DFT results

| Crystal | Space group | Theory | C44 [GPa] | C55 [GPa] | C66 [GPa] | C14 [GPa] | C15 [GPa] | C16 [GPa] |
|---|---|---|---|---|---|---|---|---|
| Ba3(VO)2(PO4)4 | P-1, #2 | r²SCAN | 31.7 | 34.6 | 39.2 | -1.9 | 2.3 | -14.7 |